Simulation summary

amorphous Ta93Ti7 oxide was studied in r²SCAN+rVV10 (remark: a learned potential made the glass), where its mean Born charge (O) equals -2.52 e, its mean Born charge (Ta) equals 6.28 e and its mean Born charge (Ti) equals 5.13 e.